* intermetallic ScHfZnAl [P4mm, No. 99]: r2SCAN meta-GGA field gradient Vzz (Al) -1.09 ×10²¹ V/m², field gradient's asymmetry (Al) 0.00, quadrupole coupling size (Al) 3.85 MHz, highest NQR line (Al) 1.16 MHz
* Fe3Te4 [R-3]: r2SCAN meta-GGA field gradient Vzz (Fe) -5.12 ×10²¹ V/m², field gradient's asymmetry (Fe) 0.28